Computed values

Bi12CdO20 (space group I23) by r²SCAN -> total magnetization per formula unit 0.92 μB
Bi2CuCoO6 (space group Cm) by r²SCAN+U+rVV10 -> magnetic moment 2.0 μB/formula unit
HgIBr (space group Cmc21) by r²SCAN+rVV10 -> magnetic moment 0.00 μB/formula unit
CaGa2P2 (space group P63/mmc) by r²SCAN -> total magnetic moment 0.00 μB per formula unit